In the lab, MnAl (τ (L1_0), P4/mmm) shows a density of 5.2 g/cm³.
Q: What does DFT-PBE give for τ-manganese aluminum in P4/mmm, tetragonal?
A: The D_calc is 5.15 g/cm^3, the energy relative to the most stable decomposition products is -1 meV atom⁻¹, the energy of cohesion is 3.91 eV per atom and the electronic DOS g(EF) is 0.52 per eV per atom.